{"compound": "CdZnSeS", "space_group": "P3m1", "method": "r2SCAN", "mean phonon frequency (Cd) [cm-1]": 107, "mean phonon frequency (Zn) [cm-1]": 129, "mean phonon frequency (Se) [cm-1]": 160, "mean phonon frequency (S) [cm-1]": 238}